DFT results

Y5ZnSi2 (space group I4/mcm) / r2SCAN / states at the Fermi level: 0.70 per eV per atom
Mg5SSe4 (space group Immm) / PBEsol / hole mass (harmonic mean over directions): 0.565 m_e / shear modulus (Hill average): 46.22 GPa / Young's modulus (Hill average): 113.0 GPa / Poisson's ratio (Hill average): 0.222 / longitudinal speed of sound in a polycrystal: 5.707 km/s
InGa2Sb3 (space group Cc), substitutional nickel on the gallium site, 4a site at x = 0.0, y = 0.42, z = -0.0, growth conditions giving the lowest defect formation energy / r²SCAN+rVV10 with HSE06 band edges / formation energy with Fermi level at valence band top (charge 0): 1.52 eV / formation energy with Fermi level at valence band top (charge -1): 1.64 eV / formation energy with Fermi level at valence band top (charge -2): 2.33 eV / formation energy with Fermi level at valence band top (charge -3): 3.48 eV
V6PdPt (space group Pm-3) / r2SCAN / field gradient Vzz (V): 0.95 ×10²¹ V/m² / field gradient's asymmetry (V): 0.90 / quadrupole coupling size (V): 1.19 MHz / highest NQR line (V): 0.233 MHz / field gradient Vzz (Pd): -0.24 ×10²¹ V/m² / field gradient's asymmetry (Pd): 0.22
CoPdGe2 (space group Pmc21), (110) face / r2SCAN / surface energy: 1.38 J/m²
Rh(001) on MoN-ended MoN(11−20) (δ-MoN structure) / r²SCAN+rVV10 / work of separation: 4.34 J/m² / work of adhesion (at most twice the metal's surface energy): 4.34 J/m² / contact angle: 66 degrees / spacing: 1.91 Å
MgZn2-type DyMg2 / r2SCAN / mean Bader basin volume (Dy): 26.4 Å³ / mean Bader basin volume (Mg): 23.6 Å³
MnSi(BO3)2 (space group R-3), at 300 K / r²SCAN+U / lattice thermal conductivity (a): 17 W/(m K) / lattice thermal conductivity (b): 17 W/(m K) / lattice thermal conductivity (c): 9.8 W/(m K)
TiFePd4 (space group Cmmm) / r2SCAN / mean Bader basin volume (Ti): 9.3 Å³ / mean Bader basin volume (Fe): 11.6 Å³ / mean Bader basin volume (Pd): 16.6 Å³
Cd5ZnSTe5 (space group P3m1) / PBEsol / computed smallest direct gap: 0.293 eV
V2Re (space group P-3m1) / r2SCAN / volume: 13.6 Å³ per atom
AgHgInF6 (space group P42nm) / r2SCAN / hole mass (in the ab plane): 3.3 m_e
C13H17ClN2O (space group P-1) / r²SCAN+rVV10 / electrons per atom (filled shells, C 2p): 2.8 / band centre from the valence band top (filled shells, C 2p): -5.16 eV / electrons per atom (filled shells, H 1s): 0.7 / band centre from the valence band top (filled shells, H 1s): -5.79 eV / electrons per atom (filled shells, O 2p): 4.4 / band centre from the valence band top (filled shells, O 2p): -4.94 eV
SiGe(110)/cubic cadmium selenide (110) interface / r²SCAN+rVV10 with HSE06 band edges / valence offset (film less substrate): 1.77 eV / conduction offset (film less substrate): 1.39 eV
BeMgCd2Te2Se2 (space group Cmm2) / MACE-MPA-0 (machine-learned potential) / bulk modulus: 44 GPa
HfCu6Zn5 (space group Cmmm) / r2SCAN / permittivity at 633 nm (ε1): -7.8 / permittivity at 633 nm (ε2): 29